First-principles data

crystal, space group, method, "plasma frequency anisotropy ωp,mid/ωp,max along the principal axes", solar absorptivity of a planar surface [%], light transmittance τv of a layer of thickness 10 nm under daylight illumination [%], −ε′/ε″ (633 nm), 633 nm reflectivity [%], reflectance contrast between polarisations at 633 nm [points]
Zr5Si4, P4_12_12, DFT (r2SCAN), 1, 48, 24, 0.00, 49, 4